{"compound": "Ti3Pd", "space_group": "Pm-3n, #223", "method": "DFT (PBEsol)", "E_f [eV/atom]": -0.37}
{"compound": "FeIr4Al5", "space_group": "P4/mmm, #123", "method": "r2SCAN meta-GGA", "E_f [eV/atom]": -0.89}
{"compound": "CuNb5", "space_group": "Cmmm", "method": "PET-OMat-S (machine-learned potential)", "E_f [eV/atom]": 0.13}
{"compound": "FeNiGe4", "space_group": "I4/mcm, #140", "method": "r2SCAN meta-GGA", "E_f [eV/atom]": 0.07}